DFT results

| Crystal | Symmetry | Theory | Width of the hyperbolic region [eV] | Average imaginary part of the interband relative permittivity (800–2500 nm) |
|---|---|---|---|---|
| N1 Ti3 Zn1 | Cmcm | r²SCAN | 0.00 | 27 |